First-principles data

When Cs2PdI2Cl4(2 1 3) surface (I4/mmm) is calculated with DFT-r2SCAN, the E_surf is 0.14 J/m^2.